First-principles data

SrCaMgN6C6O6 in R3 was studied in r2SCAN meta-GGA, where its hole effective mass (harmonic mean over directions) equals 2.671 m₀, its highest Γ-point phonon frequency of the simulation cell equals 1576 cm⁻¹ and its mixing energy relative to Ca2MgN6C6O6 and Sr2MgN6C6O6 in the R-3 structure equals 2.200 meV/atom.

Pr2Ni12P7 in P-6 was studied in r2SCAN meta-GGA, where its compression modulus equals 173 GPa.

Within r2SCAN meta-GGA, Nb3AuC in Cmcm is found to have an occupation n_4d per Nb atom of 4.1, an E_F-referenced center of mass of the occupied Nb 4d partial DOS of -2.65 eV, an occupation n_5d per Au atom of 9.4, an E_F-referenced center of mass of the occupied Au 5d partial DOS of -5.42 eV, an occupation n_2p per C atom of 3.2 and an E_F-referenced center of mass of the occupied C 2p partial DOS of -4.37 eV.

Within r2SCAN meta-GGA, OsGa3 in P42/mnm is found to have a modulus of elasticity in shear of 78.3 GPa, an E of 197 GPa, a Poisson's coefficient ν of 0.26, a crystallographic density D_x of 9.30 g/cm^3, a B of 135 GPa and a universal anisotropy index A^U of 0.29.

Cd16Ge16AsN31 in P1 was studied in r2SCANh, where its calculated band gap with SOC equals 1.51 eV, its crystallographic density D_x equals 6.77 g/cm^3 and its decomposition energy (negative if stable) equals 34 meV/atom.

MgAl2Te3Se in P1 was studied in r2SCAN and r2SCAN+rVV10, where its largest component of the Pockels tensor equals 3.66 pm/V, its max. electro-optic FOM (n³r) equals 55.1 pm/V and its maximum n³r/ε with ε along the applied field equals 6.65 pm/V.

NiMn2Cl6 in C2/m was studied in r2SCAN+U+rVV10, where its m_h* (∥ b) equals 1.6 m₀ and its hole effective mass along c equals 9.1 m₀.

BaSrAuIn in Amm2 was studied in r2SCAN meta-GGA, where its calculated band gap equals 0.00 eV.

GaAl2P2As in I-4m2 was studied in PET-MAD-S 1.6 (machine-learned potential), where its minimum optical phonon frequency ω_min at the Γ point (imaginary modes negative) equals 98.33 cm⁻¹, its mean phonon thermal conductivity κ_ph at a temperature of 300 K equals 44.05 W/mK, its κ_L perpendicular to c at room temperature equals 50.19 W/mK and its κ_l,avg (300 K, no isotope scattering) equals 45.16 W/mK.

Within HSE06 hybrid DFT, CuCd2GaTe4 in I-42m is found to have a calculated band gap of 1.32 eV.

ZnNbF6 in P312 was studied in r2SCAN meta-GGA, where its m_h* (ab plane) equals 26 m₀ and its hole effective mass along c equals 36 m₀.

The aluminum 2p3/2 core state in AgMg2AlSe4 in I-42m was studied in HSE06 hybrid DFT, where its BE relative to the VBM equals 72.86 eV.

Holes in BiSb3Te6 in Cm was studied in HSE06 + spin-orbit coupling, where its Seebeck coefficient α for a doping density of 1e+18/cm³ at room temperature equals 319 uV/K, its Seebeck coefficient α for a doping density of 1e+19/cm³ at room temperature equals 259 uV/K, its Seebeck coefficient α for a doping density of 1e+20/cm³ at room temperature equals 110 uV/K and its Seebeck coefficient α for a doping density of 1e+21/cm³ at room temperature equals 17 uV/K.

Within DFT (PBEsol), neutral antisite Pd on the Ag sublattice (PdAg) (site 3 of 3) in Pd3Ag5 in Cmmm (supercell size: 32 atoms, chemical potential limit: Ag-rich) is found to have a formation energy E_f of 0.14 eV.

Within HSE06+D3(BJ), InAlTeSe2 in Cm is found to have a calculated band gap of 0.98 eV.

Within r2SCAN meta-GGA, BaAu in Pnma is found to have an unscreened plasma frequency of 2.9 eV, a Fermi-surface rms of the electron group velocity of 0.40 ×10⁶ m/s, a total density of states at E_F (spin up + spin down) of 0.66 per eV per atom, an electron–phonon mass-enhancement parameter λ of 0.36, a λ_tr of 0.35 and an energy below which phonons contribute 50% of the transport coupling constant λ_tr of 6.5 meV.

Within DFT (PBEsol), SrPO3F in P21/c is found to have a formation enthalpy of -2.94 eV atom⁻¹.

Within HSE06 hybrid DFT, the (100) surface of In2IrO6 in P42/mnm (ending in O over 2 O, from the bulk band edges) is found to have a CBM depth below vacuum of 7.45 eV.

Within SevenNet-l3i5 (machine-learned potential), VTaC in R3m is found to have a formation enthalpy of -0.46 eV atom⁻¹.

Within r2SCAN+rVV10, CeThSi in I4/mmm is found to have a mean atomic volume of 25.4 Å³ per atom.

A Li-on-Sn substitution (LiSn) in rocksalt SnSe (1/16 substitution) was studied in HSE06 hybrid DFT, where its calculated ε(lowest unoccupied) − ε(highest occupied) equals 0.000 eV.

Within r2SCAN+rVV10, the 2D heterostructure WSSe/MoTeS is found to have an interlayer binding energy per unit area of 18.0 meV/Å^2, a d_interlayer of 3.44 Å and an interface dipole barrier of -0.122 eV.

Within r2SCAN+rVV10 with HSE06 band edges, the indium(101)/Sr-terminated strontium hafnate (101) interface is found to have a Schottky barrier to the conduction band of 2.26 eV.

The (010) surface of Ca2MnVO6 in P21/m (ending in 2 O over MnV, from the bulk band edges) was studied in r2SCAN+U, where its surface IP equals 6.37 eV.